First-principles data

Formula & Space group & Theory & ⟨U_p⟩ (ACBN0, most electronegative anion) [eV] \\
\hline
CuGaTeS & Cc & PBEsol with ACBN0's U's & 1.0 \\